First-principles data

fluorite-type ScH2 (Fm-3m)
functional: PBEsol
conventional cell volume (12 atoms): 105.7 Å³

HfPdCuIn (F-43m)
functional: LAK
conventional cell volume: 283.3 Å³
number of formula units Z: 4
volume per atom: 17.71 Å³

FrKAt₂ (R-3m)
functional: r²SCAN+rVV10
conventional cell volume (hexagonal axes, Z = 3): 650.2 Å³

Na₂SiC₂O₄F₆ (P-3m1)
functional: r²SCAN+rVV10
conventional cell volume: 252.8 Å³
number of formula units Z: 1
volume per atom: 16.85 Å³